Computed values

According to SCAN+rVV10, Ag<sub>7</sub>Tl intermetallic [Fm-3m, no. 225] has a cell volume (32 atoms) of 563.9 Å³.

According to vdW-DF2, Mg2Cd5HgS8 [Fmm2] has a cell volume of 1727 Å³ and a number of formula units Z of 4.

According to DFT (PBEsol), Sr<sub>2</sub>Ge<sub>3</sub>S<sub>8</sub> [C2/m, no. 12] has a cell volume (26 atoms) of 589.8 Å³.

According to DFT (r2SCAN), the rubidium cadmium oxide Rb<sub>2</sub>CdO<sub>2</sub> [P2/c, no. 13] has a cell volume of 899.6 Å³ and a number of formula units Z of 8.

At the r2SCAN+rVV10 level, the silver niobium sulfide Ag<sub>3</sub>NbS<sub>4</sub> [P-43m, no. 215] shows a cell volume of 214.7 Å³ and a number of atoms in the cell of 8.

According to DFT (PBEsol), the tantalum arsenide TaAs<sub>2</sub> [I4/mmm, no. 139] has a cell volume (Z = 2) of 98.16 Å³.

According to DFT (r2SCAN), LaRh<sub>2</sub>Ga<sub>2</sub> intermetallic [I4/mmm, no. 139] has a cell volume (10 atoms) of 188.2 Å³.

At the PET-MAD-S 1.6 (machine-learned potential) level, VNb<sub>2</sub>W<sub>3</sub> intermetallic [P4/mmm, no. 123] shows a cell volume (6 atoms) of 97.13 Å³ and a volume per atom of 16.19 Å³.

According to DFT (PBEsol), FePtCu<sub>3</sub> intermetallic [Cm, no. 8] has a cell volume (10 atoms) of 123.9 Å³.

At the r2SCANh level, Nb<sub>2</sub>Ta<sub>15</sub>Ti<sub>2</sub>Bi<sub>5</sub>O<sub>54</sub> [P1, no. 1] shows a cell volume (Z = 1) of 971.1 Å³ and a volume per atom of 12.45 Å³.

At the r2SCAN+rVV10 level, the rubidium scandium protactinium telluride Rb<sub>2</sub>Sc<sub>2</sub>PaTe<sub>6</sub> [C2/m, no. 12] shows a cell volume (22 atoms) of 826.1 Å³ and a volume per atom of 37.55 Å³.

According to SevenNet-0 (machine-learned potential), Fe<sub>3</sub>Ni<sub>4</sub> intermetallic [C2/m, no. 12] has a cell volume (14 atoms) of 154.3 Å³.